DFT results

Co$_2$La$_2$Te (P6$_3$/mmc) was studied in r²SCAN + SOC, where its cobalt orbital moment m$_{orb}$ for S ∥ c equals 0.075 μ_B and its Co orbital magnetic moment (spin quantization axis along a) equals 0.071 μ_B.
Cr$_2$ZnF$_{12}$ (P$\bar{1}$) was studied in r²SCAN + SOC, where its Cr orbital magnetic moment (spin quantization axis along [1 0.21 −0.11]) equals -0.009 μ_B and its Cr orbital magnetic moment (spin quantization axis along [0.69 0.96 1]) equals -0.032 μ_B.
VRu$_2$Ge (P4/mmm) was studied in r²SCAN + SOC, where its vanadium orbital moment m$_{orb}$ for S ∥ c equals -0.016 μ_B and its V orbital magnetic moment (spin quantization axis along a) equals -0.006 μ_B.
Within r²SCAN + SOC, V6AuGe (Pm-3) is found to have an orbital moment μ$_L$ of V with magnetisation parallel to [111] of -0.012 μ_B and an orbital moment μ$_L$ of V with magnetisation parallel to [2 $\bar{1}$ $\bar{1}$] of -0.016 μ_B.
Pd$_6$VZr (P4/mmm) was studied in r²SCAN + SOC, where its zirconium orbital moment m$_{orb}$ for S ∥ c equals 0.001 μ_B.
NiCoFe$_6$ (R$\bar{3}$m) was studied in r²SCAN + SOC, where its cobalt orbital moment m$_{orb}$ for S ∥ c equals 0.066 μ_B, its nickel orbital moment m$_{orb}$ for S ∥ c equals 0.066 μ_B, its Co orbital magnetic moment (spin quantization axis along a) equals 0.067 μ_B and its Ni orbital magnetic moment (spin quantization axis along a) equals 0.066 μ_B.
TiNiBaS$_3$ (Cmcm) was studied in r²SCAN + SOC, where its Ti orbital moment for magnetization along the b axis equals 0.001 μ_B and its titanium orbital moment m$_{orb}$ for S ∥ c equals -0.003 μ_B.
Ga$_5$Co$_2$Ti (I4/mmm) was studied in r²SCAN + SOC, where its titanium orbital moment m$_{orb}$ for S ∥ c equals 0.000 μ_B and its Ti orbital magnetic moment (spin quantization axis along a) equals -0.003 μ_B.
AuPd$_6$Cr$_2$ (Fmmm) was studied in r²SCAN + SOC, where its Au orbital moment for magnetization along the b axis equals 0.004 μ_B and its gold orbital moment m$_{orb}$ for S ∥ c equals 0.004 μ_B.
Within r²SCAN + SOC, VCsSbI$_6$ (P312) is found to have a vanadium orbital moment m$_{orb}$ for S ∥ c of 0.013 μ_B, an iodine orbital moment m$_{orb}$ for S ∥ c of 0.002 μ_B, an orbital moment μ$_L$ of V with magnetisation parallel to [120] of 0.013 μ_B and an orbital moment μ$_L$ of I with magnetisation parallel to [120] of 0.002 μ_B.
Ta5CrMn4 (P4/mmm) was studied in r²SCAN + SOC, where its chromium orbital moment m$_{orb}$ for S ∥ c equals -0.023 μ_B and its Cr orbital magnetic moment (spin quantization axis along a) equals -0.019 μ_B.
Mn4Co3Rh (I4/mmm) was studied in r²SCAN + SOC, where its rhodium orbital moment m$_{orb}$ for S ∥ c equals -0.022 μ_B and its Rh orbital magnetic moment (spin quantization axis along a) equals -0.022 μ_B.
Within r²SCAN + SOC, AlCo$_3$Y$_2$ (R$\bar{3}$m) is found to have a cobalt orbital moment m$_{orb}$ for S ∥ c of 0.079 μ_B and a Co orbital magnetic moment (spin quantization axis along a) of 0.078 μ_B.
RuCr$_2$V (F$\bar{4}$3m) was studied in r²SCAN + SOC, where its V orbital magnetic moment (spin quantization axis along a) equals -0.016 μ_B and its Ru orbital magnetic moment (spin quantization axis along a) equals 0.034 μ_B.
Within r²SCAN + SOC, YCoPdSi2 (I-4m2) is found to have a cobalt orbital moment m$_{orb}$ for S ∥ c of 0.052 μ_B and an orbital moment μ$_L$ of Co with magnetisation parallel to [1 $\bar{1}$ 0] of 0.049 μ_B.
RhFeSe$_2$ (P$\bar{4}$m2) was studied in r²SCAN + SOC, where its Se orbital magnetic moment (spin quantization axis along a) equals 0.001 μ_B and its selenium orbital moment m$_{orb}$ for S ∥ c equals 0.003 μ_B.
Ni9Cu2Ga (P4/mmm) was studied in r²SCAN + SOC, where its copper orbital moment m$_{orb}$ for S ∥ c equals 0.003 μ_B and its Cu orbital magnetic moment (spin quantization axis along a) equals 0.003 μ_B.
Within r²SCAN + SOC, C10H12FeN6O2PdS4 (P-1) is found to have a Fe orbital magnetic moment (spin quantization axis along [1 0.35 −0.43]) of 0.045 μ_B and a Fe orbital magnetic moment (spin quantization axis along [0.29 0.34 1]) of 0.034 μ_B.
CrLaGe$_3$ (P6$_3$/mmc) was studied in r²SCAN + SOC, where its La orbital magnetic moment (spin quantization axis along a) equals -0.002 μ_B.
Within r²SCAN + SOC, YFe4Sn6 (I-42m) is found to have an yttrium orbital moment m$_{orb}$ for S ∥ c of -0.001 μ_B and an Y orbital magnetic moment (spin quantization axis along a) of 0.003 μ_B.
VNbO$_4$ (P2$_1$/c) was studied in r²SCAN + SOC, where its V orbital moment for magnetization along the b axis equals -0.029 μ_B.
Mn$_7$Hf$_4$Ge$_6$ (Im$\bar{3}$m) was studied in r²SCAN + SOC, where its Hf orbital magnetic moment (spin quantization axis along a) equals -0.009 μ_B.
Within r²SCAN + SOC, GeV$_4$S$_8$ (I$\bar{4}$m2) is found to have an orbital moment μ$_L$ of V with magnetisation parallel to [110] of -0.023 μ_B.
Within r²SCAN + SOC, Ga$_4$NiCo$_2$ (I4/mmm) is found to have a Co orbital magnetic moment (spin quantization axis along a) of 0.029 μ_B.
In$_5$CrSr (P4/mmm) was studied in r²SCAN + SOC, where its chromium orbital moment m$_{orb}$ for S ∥ c equals -0.041 μ_B and its Cr orbital magnetic moment (spin quantization axis along a) equals -0.034 μ_B.
Na3GaCr2O6 (C2/m) was studied in r²SCAN + SOC, where its orbital moment μ$_L$ of Cr with magnetisation parallel to [103] equals -0.025 μ_B and its Cr orbital magnetic moment (spin quantization axis along a) equals -0.023 μ_B.
Ta5W4Fe (P4/mmm) was studied in r²SCAN + SOC, where its iron orbital moment m$_{orb}$ for S ∥ c equals 0.087 μ_B and its Fe orbital magnetic moment (spin quantization axis along a) equals 0.081 μ_B.
CuPd$_2$Mn (Fm$\bar{3}$m) was studied in r²SCAN + SOC, where its Mn orbital magnetic moment (spin quantization axis along a) equals 0.007 μ_B and its Pd orbital magnetic moment (spin quantization axis along a) equals 0.010 μ_B.
Within r²SCAN + SOC, RhCaAsO$_6$ (P$\bar{3}$1c) is found to have a rhodium orbital moment m$_{orb}$ for S ∥ c of 0.052 μ_B, an oxygen orbital moment m$_{orb}$ for S ∥ c of 0.004 μ_B, an orbital moment μ$_L$ of Rh with magnetisation parallel to [1 $\bar{1}$ 0] of 0.092 μ_B and an orbital moment μ$_L$ of O with magnetisation parallel to [1 $\bar{1}$ 0] of 0.005 μ_B.
Within r²SCAN + SOC, Zn$_2$Rh$_4$FeZr (P4/mmm) is found to have a zirconium orbital moment m$_{orb}$ for S ∥ c of -0.001 μ_B and a Zr orbital magnetic moment (spin quantization axis along a) of -0.003 μ_B.
CrCoSe$_2$ (Pmm2) was studied in r²SCAN + SOC, where its Co orbital magnetic moment (spin quantization axis along a) equals 0.098 μ_B and its Co orbital moment for magnetization along the b axis equals 0.098 μ_B.
Rh$_7$Ni (Fm$\bar{3}$m) was studied in r²SCAN + SOC, where its Ni orbital magnetic moment (spin quantization axis along a) equals 0.059 μ_B.